DFT results

optPBE-vdW predicts that Fe5Ir4 (I4/mmm) (remark: other calculations of this phase find no net moment) has a total magnetic moment of 11.82 μB per formula unit.
r²SCAN predicts that TlScS2 (P63/mmc) has a total magnetic moment of 0.00 μB per formula unit.
r²SCAN gives Ba2MnTiO6 (R3m) a total magnetic moment of 0.00 μB per formula unit.
rev-vdW-DF2 gives Al2ZrTe4 (R3m) a total magnetic moment of 0.00 μB per formula unit.
GGA-PBEsol predicts that Mn3Fe5 (Pmm2) (remark: doubtful) has a total magnetic moment of 0.10 μB per formula unit.
rVV10 gives HfZrVTe6 (R3) (remark: another spin order may be lower) a total magnetic moment of 1.52 μB per formula unit.
r²SCAN+rVV10 predicts that KScTe2 (R-3m) has a total magnetic moment of 0.00 μB per formula unit.
GGA-PBEsol predicts that Hf3Nb2Cr3N8 (Pm) (remark: another spin order may be lower) has a total magnetic moment of 6.63 μB per formula unit.
r²SCAN predicts that MnRuAs4 (P2/m) has a total magnetic moment of 0.00 μB per formula unit.
GGA-PBE gives Sc2Mn9Co3P7 (Pm) (remark: another spin order may be lower) a total magnetic moment of 4.37 μB per formula unit.
r²SCAN+rVV10 predicts that Cs2AgGaBr6 (P21/m) has a total magnetic moment of 0.00 μB per formula unit.
r²SCAN gives Nb4GeC3 (P63/mmc) a total magnetic moment of 0.00 μB per formula unit.
r²SCAN+U predicts that CsMn2F6 (Imma) has a total magnetic moment of 9.0 μB per formula unit.
r²SCAN gives YPd2Sn (Pnma) a total magnetic moment of 0.00 μB per formula unit.
r²SCAN predicts that ZrIr5Al2 (P4/mmm) has a total magnetic moment of 0.00 μB per formula unit.
r²SCAN predicts that RaOs2O6 (P-31m) (remark: the magnetic order is undecided) has a total magnetic moment of 0.00 μB per formula unit.